DFT results

MgZn3As3 in Imm2, orthorhombic by DFT (r2SCAN) → unit cell volume 295.7 Å³, number of formula units Z 2
Al2GaP2As in P3m1, trigonal by DFT (PBEsol) → volume of the conventional unit cell 126.9 Å³, number of formula units Z 1
Li2Ca6Sc4O11 in P-3m1, trigonal by DFT (r2SCAN) → unit cell volume 293.7 Å³, number of atoms in the cell 23
CsTcO4 in I41/a, tetragonal by DFT (PBE) → cell volume (24 atoms) 547.4 Å³
Ba2ScO3F in P4/nmm by hybrid DFT (HSE06) → unit cell volume 234.0 Å³, number of formula units Z 2, volume per atom 16.71 Å³
KCuZrSe3 in Cmcm, orthorhombic by r2SCAN+rVV10 → unit cell volume (Z = 4) 568.8 Å³, volume per atom 23.70 Å³
KTlSi in P-6m2, hexagonal by PET-MAD-S 1.6 (machine-learned potential) → cell volume (3 atoms) 95.86 Å³
Au by DFT (PBE) → conventional cell volume 72.69 Å³, number of atoms in the cell 4, volume per atom 18.17 Å³
γ-CsPbI3 in Pnma, orthorhombic by vdW-DF2 → volume of the unit cell (Z = 4) 1039 Å³
Ta3As2 in P4/m, tetragonal by DFT (r2SCAN) → volume of the conventional unit cell (20 atoms) 340.4 Å³
Ta2Ru3 in Fmmm, orthorhombic by SCAN+rVV10 → unit cell volume (Z = 4) 307.0 Å³
YNi2Sb in P63/mmc, hexagonal by PET-OMat-S (machine-learned potential) → cell volume (Z = 2) 141.2 Å³, volume per atom 17.66 Å³
CuTe in P4/nmm, tetragonal by r2SCAN+rVV10 → cell volume 90.64 Å³, number of formula units Z 2
OsInO4 in P21/c, monoclinic by DFT (PBEsol) (remark: doubtful) → unit cell volume (12 atoms) 141.6 Å³
Ce2YPaO8 in I-4m2 by DFT (r2SCAN) → unit cell volume 315.1 Å³, number of formula units Z 2
Zr3CdAl3 in P-6m2 by DFT (r2SCAN) → volume of the conventional unit cell (Z = 1) 136.5 Å³, volume per atom 19.50 Å³